DFT results

Compound	Space group	Theory	Drude plasma energy ħΩ_p [eV]	rms electron group velocity at E_F [×10⁵ m/s]	Figure of merit ρ_0λ [×10⁻¹⁶ Ω m²]	Smallest principal plasma frequency [eV]	Largest intraband plasma frequency [eV]	ρλ product along the best axis [×10⁻¹⁶ Ω m²]
trigonal Cu2Rh	P-3m1	r²SCAN	6.27	6.04	8.75	5.30	6.70	7.73